First-principles data

Within r2SCAN meta-GGA, Rb5Li6B11O22 (space group C2) is found to have a strongest Raman line of 578 cm-1, a strongest Raman line percent of area of 6, a strongest Raman line efficiency of 3.3 ×10⁻⁹ per cm per sr, a total Raman efficiency of 53 ×10⁻⁹ per cm per sr and a mean electronic permittivity of 2.37. Within SCAN+rVV10, SnPbSi2CGe3 (space group Cm) is found to have a formation energy of 0.36 eV/atom.